| Formula | Space group | Case | Method | Remark | Result |
|---|---|---|---|---|---|
| ZnSiF6 | P-31c | neutral Si vacancy, Si-rich | DFT-r2SCAN | - | formation energy 20.12 eV |
| orthorhombic W3V5 | No. 65 | - | DFT-r2SCAN | - | width of hyperbolic range 0.00 eV; mean interband ε2 from 800 to 2500 nm 25 |
| tetragonal GaZn3Pt12 | No. 123 | - | DFT-r2SCAN | - | absorption of a small sphere in water (400 to 700 nm) 12 μm²/μm³; absorption of a small sphere in water (700 to 1350 nm) 4.5 μm²/μm³ |
| α-quartz GeO2 | P3121 | F on O's site next to a vacancy of Ge | DFT-HSE06 | F_O–v_Ge(-3) may not be converged; F_O–v_Ge can rearrange into a lower defect | metastable transition level above valence band (-2/-3) 3.68 eV; metastable transition level below conduction band (-2/-3) 1.79 eV |
| NaCl-type CdSe | - | tantalum replacing cadmium (Ta_Cd), 1 in every 27 substituted | DFT-r2SCAN | - | substitution energy 0.82 eV |
| monoclinic Pt2VSSe5 | No. 8 | - | v2-sregTM | - | density of states within about 0.2 eV of the Fermi level 0.190 states/eV per atom; spin polarisation near the Fermi level 56.49 %; largest spin moment on one atom 1.197 μB |
| rhombohedral AuPd2Ni3Se8 | No. 160 | - | DFT-r2SCAN | - | elastic constant (C11) 119 GPa; elastic constant (C12) 74.7 GPa; elastic constant (C13) 77.5 GPa; elastic constant (C33) 137 GPa; elastic constant (C44) 17.5 GPa; elastic constant (C14) 4.1 GPa |
| monoclinic Bi3LaSe6 | No. 11 | - | DFT-HSE06 | - | theoretical band gap 1.57 eV |
| rhombohedral RuBaO5 | No. 167 | - | DFT-r2SCAN | - | field gradient Vzz (Ru) -18.9 ×10²¹ V/m²; field gradient's asymmetry (Ru) 0.01; quadrupole coupling size (Ru) 211 MHz; highest NQR line (Ru) 63.2 MHz |
| triclinic Ti4GeSi7 | No. 2 | dilute carbon replacing silicon (C_Si) | DFT-r2SCAN | - | heat of solution at saturation 2.67 eV; change of volume -8.4 Å³ per solute atom |
| tetragonal MoTl2Br6 | No. 87 | - | r2SCAN+U+rVV10 | - | elastic constant (C16) -2.4 GPa |
| triclinic In4Pt7Pd | No. 2 | - | SevenNet-0 (machine-learned potential) | - | transverse speed of sound in a polycrystal 1.416 km/s; elastic Debye temperature 185.1 K |